DFT results

## chalcopyrite GaAlAs2 [I-42d], at 300 K
DFT-r2SCAN results
cubic force at classical thermal amplitudes (% of harmonic): 16
4ph percentage of the scattering rate of heat-carrying modes: 9
percentage of lattice thermal conductivity from wave-like tunnelling: 1

## CoCs2O3 [Cmce]
r²SCAN+U results
rms displacement of O along the a axis at 298 K: 0.124 Å
RMS atomic displacement (O, b axis, 298 K): 0.143 Å
√⟨u_c²⟩ of O at 298 K: 0.130 Å

## Mn11HfB [P1]
DFT-r2SCAN results
local magnetic moment on Hf: -0.11 Bohr magnetons

## Cs2InCrCl6 [Fm-3m], on the lattice of Cs2InCrBr6
DFT (LDA) results
total magnetic moment per atom: 0.30 μB/atom

## nitrosyl bromide [P2_1/c]
r²SCAN+rVV10 results
nearest-neighbour bond length d(N–O): 1.11 Å
nearest-neighbour bond length d(N–Br): 2.45 Å

## Au4Ag2Mg2Ba3 [P-3m1]
DFT-r2SCAN results
L* (CIELAB colour): 83
CIE a*: 1
yellowness (b*): -1
metric chroma C*ab: 2

## C3H9ClGe [P21/m], at 4 GPa
GLLB-SC results
computed lowest direct bandgap: 8.457 eV

## SrTe(100) (Fm-3m) on CuCl(100) (F-43m)
r²SCAN+rVV10 results
work of separation: 0.58 J/m^2
d_min (film–substrate): 2.45 Å
interfacial dipole: -1.00 eV

## LaPd2SnSb [P4/nmm]
DFT-r2SCAN results
plasma frequency ωp: 4.16 eV
root mean square (RMS) electron velocity on the Fermi surface: 4.92 ×10⁵ m/s
figure of merit ρ0λ: 16.3 ×10⁻¹⁶ Ω m²
lowest free-carrier plasma energy: 2.48 eV
largest intraband plasma frequency: 4.78 eV
figure of merit ρλ along the optimal transport axis: 12.5 ×10⁻¹⁶ Ω m²

## PaInLi2Br8 [P2/m]
DFT-HSE06 results
computed band-gap energy: 1.32 eV

## VCr2O5 [I4_1/amd], evaluated at temperature T = 300 K
r²SCAN+U results
κL along a: 20 W/(m·K)
lattice contribution to the b-axis thermal conductivity: 20 W/(m·K)
lattice thermal conductivity along the c axis: 7.2 W/(m·K)

## Rb2AcNp2O7 [P21]
r²SCAN+U results
average net Bader charge per Rb atom: 0.85 e
average net Bader charge per Ac atom: 2.28 e
average net Bader charge per Np atom: 2.55 e
average net Bader charge per O atom: -1.30 e

## Nb2FeSr3O9 [P-1]
r²SCAN+U shifted to the HSE06 gap results
static refractive index n(0): 2.20
electronic dielectric constant: 4.85
refractive index at a wavelength of 589 nm: 2.53
long-wavelength Δn: 0.097
double refraction for 589 nm light: 0.631
lowest photon energy with direct absorption coefficient α_dir ≥ 1 μm⁻¹: 2.06 eV

## clinopyroxene FeCaSi2O6, ferromagnetic (001) sheets with alternating magnetization
PBEsol+U results
largest single-site spin moment (m_max): 3.717 Bohr magnetons

## VNb4O12 [P1]
r²SCAN+U results
average volume per atom: 12.6 Å³ per atom

## CsRb3Au2Bi2 [Pm]
MACE-MPA-0+D3(BJ) (machine-learned potential) results
shear modulus (VRH average): 6.20 GPa
E_Hill: 16.63 GPa
largest normal-mode wavenumber at the simulation cell's Brillouin-zone center: 151.7 cm-1
Poisson's ratio (Voigt–Reuss–Hill average): 0.341
longitudinal sound velocity vl (polycrystalline): 2.007 km s⁻¹
polycrystalline transverse sound velocity: 0.987 km s⁻¹